Simulation summary

## HfTaPtS₆ (#8)
r2SCAN+D3(BJ) results
unit-cell volume: 365.0 Å³
number of atoms in the cell: 18

## sodium metathioborate (#167)
r2SCAN results
volume of the conventional unit cell (hexagonal axes): 1475 Å³
number of formula units Z: 18

## SnSiP2 (P212121)
r2SCAN+rVV10 results
volume of the unit cell: 335.8 Å³
number of atoms in the cell: 16

## In3Al2Sb5 (I-4m2)
PET-MAD-S 1.6+D3(BJ) (machine-learned potential) results
unit cell volume: 642.9 Å³
number of formula units Z: 2

## LiSbS₂ (#62)
HSE06+D3(BJ) results
volume of the unit cell (Z = 4): 327.9 Å³
volume per atom: 20.49 Å³

## CrPt (#51)
PBEsol results
remark: not the ground state; doubtful
cell volume V (Z = 2): 52.11 Å³

## AlCrO₃ (#161)
PBE results
unit cell volume (hexagonal axes): 280.2 Å³
number of atoms in the cell: 30

## CaZnLaAg (#99)
r2SCAN results
cell volume V: 103.8 Å³
number of atoms in the cell: 4